{"formula": "Zr₃C₂", "sg": "R-3m", "case": "lattice parameters set to Ta₃C₂ values", "xc": "r2SCAN meta-GGA", "mean nearest-neighbour distance [Å]": 2.188, "mean first-shell distance at the Zr site [Å]": 2.214}
{"formula": "(001) Cr₂As surface", "sg": "P4/nmm", "case": "18.7 Å thin film", "xc": "DFT (PBEsol)", "remark": "doubtful", "mean nearest-neighbour distance [Å]": 2.440, "extent of the slab's atomic coordinates along the surface normal [Å]": 16.31, "separation of the closest pair of atoms [Å]": 2.384}